Computed values

With r2SCAN, we obtain for ZnSc2Al2O7 [R3m] an enthalpy of formation of -3.20 eV atom⁻¹.

Calculations on a 2D sheet of tetragonal CdTeMoO6 [#113] (2 ML) with r²SCAN+D3(BJ)-ATM yield an energy of cleavage of 0.48 J/m².

With r2SCAN, we obtain for tetragonal Li2MgGeS4 [#111] a volume of 26.9 A^3/atom.

Calculations on TaW2MoN4 [P-3m1] (-1.6% biaxial strain in the (0001) plane) with PBEsol yield a calculated E_gap of 0.00 eV.

With PBEsol, we obtain for L12 Ni3Ge [#221] (remark: doubtful: the average over energy may be far from the value at the Fermi level itself, and can even change the other way) an electronic density of states near the Fermi level (within about 0.2 eV) of 0.591 states/eV per atom.

Calculations on cubic MgInCl3 [#221] with r2SCAN yield a volume of 24.6 A^3/atom.

With r2SCAN, we obtain for CsRuCl6 [R-3m] a density of 3.09 g/cc and an E_hull (compound itself excluded from the hull) of 2 meV atom⁻¹.

Calculations on a 2D sheet of α-MgCl2 [#166] (4 ML) with PBE+D3(BJ) yield an energy of cleavage of 0.21 J/m².

Calculations on rhombohedral Cu3MnSeS3 [#160] with r²SCAN+rVV10 yield a volume of 19.8 A^3/atom.

With r2SCAN, we obtain for Fe2TeO6 [P42/mnm] a net magnetization of 0.00 μ_B/atom.

Calculations on YNi2Be2 [I4/mmm] with r²SCAN+rVV10 yield a density of 5.65 g/cc, a cohesive energy (E_coh) of 4.65 eV atom⁻¹ and a DOS at the Fermi level of 0.536 per eV per atom.

With vdW-DF-cx, we obtain for monoclinic BiTaO4 [#15] an enthalpy of formation of -2.31 eV atom⁻¹.